First-principles data

With r²SCAN, we obtain for orthorhombic ZrTi2Sb in Cmcm, no. 63 a ΔHf of -0.6 eV atom⁻¹.
With r²SCAN+rVV10, we obtain for trigonal Bi2Sn2Te5 in P-3m1, no. 164 a ΔHf of -0.3 eV atom⁻¹.
With r²SCAN, we obtain for monoclinic Ca2B2O5 in P2_1/c, no. 14 a ΔHf of -3.1 eV atom⁻¹. Measurements on it find a formation enthalpy of -2734.4 kJ/mol, or -3.1489 eV/atom (298 K).
With GGA-PBEsol, we obtain for orthorhombic Ga6AlP3As4 in Imm2, no. 44 a ΔHf of -0.4 eV atom⁻¹.
Calculations on hexagonal MoP with r²SCAN+rVV10 yield a ΔHf of -0.7 eV atom⁻¹.
With LDA, we obtain for hexagonal Co4InNi in P-6m2, no. 187 a ΔHf of 0.3 eV atom⁻¹.
Calculations on BeGeAsP in Cc with r²SCAN yield a ΔHf of -0.3 eV atom⁻¹.
With GGA-PBEsol, we obtain for rhombohedral Pb2Cd2S3Se in R-3m, no. 166 a ΔHf of -0.5 eV atom⁻¹.
With r²SCAN, we obtain for orthorhombic Ta2PbB2 in Pmmn, no. 59 a ΔHf of -0.5 eV atom⁻¹.
With revTPSS, we obtain for orthorhombic Mo2GaB2 in Pmmn, no. 59 a ΔHf of -0.5 eV atom⁻¹.
Calculations on monoclinic Fe2TcCl8 in C2/m, no. 12 with r²SCAN+U+rVV10 yield a ΔHf of -1.0 eV atom⁻¹.
Calculations on tetragonal CsBe4P3 in P4/mmm, no. 123 with HSE (remark: doubtful: it includes the strain energy of another functional's geometry) yield a ΔHf of -0.4 eV atom⁻¹.